DFT results

r²SCAN predicts that In2GeTe4 (#119) has a unit cell volume of 428.8 Å³, a number of atoms in the cell of 14 and a volume per atom of 30.63 Å³.

r²SCAN predicts that Ba2Cu4InGe3 (#115) has a unit cell volume (Z = 1) of 207.5 Å³.